Computed values

compound & symmetry & theory & result \\
\hline
Sr2CuTaO6 & No. 87 & r2SCAN & largest atomic moment 1.03 μB; magnetisation 0.00 T; lead of parallel spins over the best other order -97 meV per magnetic atom \\
Sc2TiCrC4 & No. 71 & r2SCAN & largest atomic moment 1.68 μB; magnetisation 0.00 T; size of the spin polarisation at Fermi level 0.0 %; lead of parallel spins over the best other order -43 meV per magnetic atom \\